Computed values

[r2SCAN shifted to the HSE06 gap] YPbF₅ [C2/c]: energy at which direct absorption first reaches 1 per micrometre = 6.77 eV, calculated absorption onset energy minus bandgap = 0.21 eV, energy at which direct absorption first reaches 10 per micrometre = 6.98 eV, direct contribution to the absorption coefficient at 589 nm = 0.00 per μm, η_max of an ideal 0.5 μm thick solar cell (direct transitions only) = 0.0 %
[r2SCAN+rVV10 shifted to the HSE06 gap] C₃₃H₂₄N₄ [P1]: energy at which direct absorption first reaches 1 per micrometre = 3.04 eV, calculated absorption onset energy minus bandgap = 0.30 eV, energy at which direct absorption first reaches 10 per micrometre = 3.04 eV, direct contribution to the absorption coefficient at 589 nm = 0.00 per μm, η_max of an ideal 0.5 μm thick solar cell (direct transitions only) = 3.7 %